Computed values

1. CuAu-I-type MnIr: r2SCAN volume of the unit cell 27.32 Å³, number of formula units Z 1
2. CoCuGa3 (P3m1): r2SCAN cell volume V 69.85 Å³, number of formula units Z 1
3. Sn₁₇CoSe₃₅F (#8): r²SCAN+rVV10 unit cell volume (Z = 2) 2793 Å³
4. TiZrSe₂Te₂ (#156): LDA unit cell volume 144.1 Å³, number of formula units Z 1, volume per atom 24.01 Å³
5. Pt₃Mg (#65): r2SCAN unit cell volume (Z = 2) 122.0 Å³, volume per atom 15.25 Å³
6. MgCa₂Li (#225): r2SCAN unit cell volume (16 atoms) 510.6 Å³
7. K₂Mg₂SbBi (#99): MACE-MPA-0 (machine-learned potential) cell volume V (Z = 1) 202.2 Å³
8. TiU₂Rb₂S₆ (#12): r²SCAN+rVV10 volume of the unit cell (22 atoms) 612.0 Å³
9. Pt₄Mn (#87): r2SCAN (remark: not the ground state) volume of the conventional unit cell (10 atoms) 151.8 Å³
10. Pb₂Ba (#164): PBEsol+D3(BJ) unit cell volume (3 atoms) 103.4 Å³
11. MgHfO3 (R3c): HSE06 unit-cell volume (hexagonal axes, Z = 6) 341.1 Å³
12. Bi₂ScNaO₆ (#146): WC volume of the conventional unit cell (hexagonal axes) 430.1 Å³, number of atoms in the cell 30